crystal; space group; case; method; remark; result
KSbF5; Cm; -; DFT-r2SCAN; -; "energy above the ground-state hull 39 meV/atom; E_coh 3.84 eV atom⁻¹; mass per unit volume 3.47 g cm⁻³; SOC-corrected formation energy -2.716 eV atom⁻¹"
FrLuMo2O8; P-3m1, no. 164; -; r2SCAN+U; -; "root-mean-square displacement of Fr along one axis at 0 K 0.046 angstrom; root-mean-square displacement of Lu along one axis at 0 K 0.035 angstrom; root-mean-square displacement of Mo along one axis at 0 K 0.038 angstrom; root-mean-square displacement of O along one axis at 0 K 0.075 angstrom"
CaFe3Si4O12; C2, no. 5; -; r2SCAN+U; "has imaginary modes; without LO-TO splitting"; highest optical phonon frequency at Γ 1040 cm-1
amorphous Zr0.6Sn0.4O2 on GaN; -; -; r2SCAN with hybrid band edges; a learned potential made the glass; hole tunneling barrier 1.207 eV
CoRhPd2As2; P-4m2, no. 115; -; DFT-r2SCAN; -; "EFG Vzz (As) -6.71 ×10²¹ V/m²; electric field gradient asymmetry η at the arsenic nucleus 0.04; As quadrupolar coupling magnitude 50.4 MHz; As NQR frequency ν_NQR (highest line) 25.2 MHz"
Sr2NiPd3Sn4; P-4m2; -; DFT-r2SCAN; -; "N_4d(EF) of Sr in states/(eV·Sr atom) 0.44; N_3d(EF) of Ni in states/(eV·Ni atom) 0.72; N_4d(EF) of Pd in states/(eV·Pd atom) 0.24; N_5s(EF) of Sn in states/(eV·Sn atom) 0.054; N_5p(EF) of Sn in states/(eV·Sn atom) 0.52"
V3Fe2N; P4132, no. 213; -; DFT-r2SCAN; -; net spin moment 0.80 μB/atom
ScAl3(111) grown on CsAgO(101); -; -; r2SCAN+rVV10; -; "shortest interfacial contact distance 1.76 angstrom; interface dipole potential step ΔV 3.19 eV"
MnSe2Br; C2/m, no. 12; -; r2SCAN + spin-orbit coupling; -; "magnetic hardness parameter 1.08; upper limit of the energy product 28 kJ/m³; magnetic polarization J (spin only) 0.38 T"
Mg(NO3)2·2H2O; P21/c, no. 14; -; r2SCAN+rVV10; -; bulk elastic modulus 27 GPa
Pm-3m NbRh3(110) on P63/mmc BN(0001); -; -; r2SCAN+rVV10; -; "shortest interfacial contact distance 2.32 angstrom; interface dipole potential step ΔV 1.03 eV"
Tl2SnTe; I-42d, no. 122; using the In2SnTe cell parameters; DFT-PBEsol; without LO-TO splitting; highest optical phonon frequency at Γ 172 cm-1
RuBrCl3; C2/m, no. 12; -; r2SCAN+rVV10 shifted to the HSE06 gap; -; "computed absorption threshold measured from the band-gap energy 0.15 eV; energy at which direct absorption first reaches 10 per micrometre 2.52 eV; absorption coefficient at 589 nm from direct transitions 1.6 per μm; limiting efficiency of a 0.5-micrometre-thick solar cell based on the direct absorption spectrum 18.4 %"
Sc6Sb5Te; C2/m; -; r2SCAN+rVV10; -; D(EF) 0.23 per eV per atom
SnPt2S6; C2/m, no. 12; -; DFT-r2SCAN; -; harmonic average of the effective mass of holes over crystal directions 1.203 mₑ
P2TeO7; P-1, no. 2; -; DFT-r2SCAN; -; "EFG Vzz (Te) -32.8 ×10²¹ V/m²; electric field gradient asymmetry η at the tellurium nucleus 0.08"
Ca2ZnO3; Cmc21, no. 36; -; DFT-r2SCAN; -; "Frohlich constant for electrons 1.73; electron polaron binding energy Ep 118 meV; effective mass of the electron polaron 0.58 mₑ; Fröhlich electron-phonon coupling parameter for holes 5.42; mean polar LO phonon energy 67 meV"
amorphous SrO–Ta2O5–Y2O3–Al2O3 (59.2 mol% SrO, 26.8 mol% Ta2O5, 9.2 mol% Y2O3, 4.9 mol% Al2O3); -; -; r2SCAN with HSE06's shift; a learned potential made the glass; "computed Tauc gap energy ET 5.18 eV; optical constant n at 633 nm 1.870"
MgCrVO4; Imma, no. 74; -; r2SCAN+U; -; signed distance to the hull of all other phases (positive above) 4 meV/atom
RhCu7; Fm-3m; -; DFT-r2SCAN; -; EFG Vzz (Rh) 0.00 ×10²¹ V/m²
Ti2VPtN; P4/mmm, no. 123; -; PET-OMAD-S (machine-learned potential); without LO-TO splitting; highest optical phonon frequency at Γ 741 cm-1
TaP; P-6m2; -; DFT-r2SCAN; -; E_f -1.02 eV atom⁻¹
Cs2VCl4F2; C2/m, no. 12; -; r2SCAN+U+rVV10; -; "energy above the ground-state hull 2 meV/atom; mass per unit volume 3.57 g cm⁻³"
SrHCl; P4/nmm; -; r2SCAN+rVV10; -; bulk elastic modulus 45 GPa
Cs2CuCl3; C2/c; -; r2SCAN+rVV10; -; E_f -1.77 eV atom⁻¹
(111) Mn2VAl surface; Fm-3m, no. 225; terminated by a half-occupied layer of V, with Mn beneath; DFT-r2SCAN; -; surface energy σ 2.38 J m-2
GeIn4STe6; P-3m1, no. 164; -2% isotropic strain within the (0001) plane; DFT-HSE06; -; average DOS within approximately ±0.4 eV of the Fermi level 0.174 states/eV per atom
Th(SO4)(OH)2; Pnma, no. 62; -; DFT-r2SCAN; -; cV(298 K) 0.434 J/(g K)
Sr2Ni(SeO3)3; P-1; -; DFT-HSE06; -; computed band-gap energy 4.66 eV
Cs3Sr2CaF9; P-3m1; -; DFT-r2SCAN; -; valence-band separation Ev1 − Ev2 0.00 eV
IrAl3; Pnma; (010) surface, 11.5 Å film; PET-OMAD-S (machine-learned potential); -; surface energy σ 1.58 J m-2
ZrH2(101)/LiNbO2(0001); -; -; r2SCAN+rVV10 with HSE06 band edges; this method failed a lab check: a barrier's change between two metals on one substrate; "Schottky barrier height for electrons 2.19 eV; Schottky barrier height for holes 0.17 eV"